formula  symmetry  case  method  remark  result
Fe4Rh5Cu intermetallic  P4/mmm, #123  -  r2SCAN  -  bulk modulus 214 GPa
α-Si3N4  -  at 600 K  r2SCAN  -  frequency below which phonons contribute 50% of κL 127 1/cm; frequency below which phonons contribute 90% of κL 297 1/cm
YZrAl2 intermetallic  Pmmm, #47  -  r2SCAN  metallic, and in good metals electrons carry most of the heat  Pugh ratio (K/G) 1.68; longitudinal sound velocity vL 5.61 km s⁻¹; transverse acoustic velocity 3.23 km s⁻¹; Debye sound velocity vD 3.59 km s⁻¹; Debye temperature TD 386 K; κ_min 0.88 W m⁻¹ K⁻¹
V2MoO8 (vanadium molybdenum oxide)  Cmm2, #35  -0.75% uniaxial strain along [100]  r2SCAN  -  calculated bandgap 1.1 eV